DFT results

When tetragonal CuZr$_{2}$Sc (space group I4/mmm) is calculated with r2SCAN, the ħω_p is 3.10 eV, the rms electron group velocity at E$_{F}$ is 2.71 ×10⁵ m/s, the electrical resistivity times electron MFP is 15.3 ×10⁻¹⁶ Ω m², the minimum unscreened plasma frequency is 2.82 eV, the maximum plasma energy ħω_p is 3.22 eV and the figure of merit ρλ along the optimal transport axis is 14.1 ×10⁻¹⁶ Ω m².
We ran r2SCAN on tetragonal In$_{2}$AuIr$_{2}$La$_{5}$ (space group P4/mbm) and found that its ħω_p is 2.45 eV, its rms electron group velocity at E$_{F}$ is 3.23 ×10⁵ m/s, its electrical resistivity times electron MFP is 30.8 ×10⁻¹⁶ Ω m², its minimum unscreened plasma frequency is 1.85 eV, its maximum plasma energy ħω_p is 3.34 eV and its figure of merit ρλ along the optimal transport axis is 18.8 ×10⁻¹⁶ Ω m².
We ran r2SCAN on monoclinic Ni$_{4}$CoMo (space group C2/m) and found that its ħω_p is 3.04 eV, its rms electron group velocity at E$_{F}$ is 2.48 ×10⁵ m/s, its electrical resistivity times electron MFP is 15.0 ×10⁻¹⁶ Ω m², its minimum unscreened plasma frequency is 2.64 eV, its maximum plasma energy ħω_p is 3.37 eV and its figure of merit ρλ along the optimal transport axis is 12.2 ×10⁻¹⁶ Ω m².
We ran r2SCAN on L10 NiCu (space group P4/mmm) and found that its ħω_p is 6.41 eV, its rms electron group velocity at E$_{F}$ is 4.44 ×10⁵ m/s, its electrical resistivity times electron MFP is 6.21 ×10⁻¹⁶ Ω m², its minimum unscreened plasma frequency is 6.17 eV, its maximum plasma energy ħω_p is 6.53 eV and its figure of merit ρλ along the optimal transport axis is 5.81 ×10⁻¹⁶ Ω m².
We ran r2SCAN on Ni5Ir (space group Amm2) and found that its ħω_p is 4.89 eV, its rms electron group velocity at E$_{F}$ is 2.94 ×10⁵ m/s, its electrical resistivity times electron MFP is 8.06 ×10⁻¹⁶ Ω m², its minimum unscreened plasma frequency is 4.21 eV, its maximum plasma energy ħω_p is 5.99 eV and its figure of merit ρλ along the optimal transport axis is 5.18 ×10⁻¹⁶ Ω m².
When hexagonal Pb$_{3}$CdZr$_{5}$ (space group P6$_{3}$/mcm) is calculated with r2SCAN, the ħω_p is 2.61 eV, the rms electron group velocity at E$_{F}$ is 3.06 ×10⁵ m/s, the electrical resistivity times electron MFP is 23.5 ×10⁻¹⁶ Ω m², the minimum unscreened plasma frequency is 1.72 eV, the maximum plasma energy ħω_p is 3.81 eV and the figure of merit ρλ along the optimal transport axis is 11.8 ×10⁻¹⁶ Ω m².
We ran r2SCAN on monoclinic ScY$_{2}$Ca$_{3}$Se$_{6}$ (space group C2/m) and found that its ħω_p is 3.86 eV, its rms electron group velocity at E$_{F}$ is 5.84 ×10⁵ m/s, its electrical resistivity times electron MFP is 20.2 ×10⁻¹⁶ Ω m², its minimum unscreened plasma frequency is 3.13 eV, its maximum plasma energy ħω_p is 4.24 eV and its figure of merit ρλ along the optimal transport axis is 17.1 ×10⁻¹⁶ Ω m².
When orthorhombic PtPd$_{3}$Fe$_{2}$ (space group Cmmm) is calculated with r2SCAN, the ħω_p is 5.14 eV, the rms electron group velocity at E$_{F}$ is 4.69 ×10⁵ m/s, the electrical resistivity times electron MFP is 11.2 ×10⁻¹⁶ Ω m², the minimum unscreened plasma frequency is 4.87 eV, the maximum plasma energy ħω_p is 5.62 eV and the figure of merit ρλ along the optimal transport axis is 9.90 ×10⁻¹⁶ Ω m².